Computed values

the Bethe-Salpeter equation for an X-ray absorption spectrum (on r²SCAN's bands) predicts that DyO6SbTi (space group #149) has a BSE absorption cross-section at the first O K-edge peak of 0.82 Mb.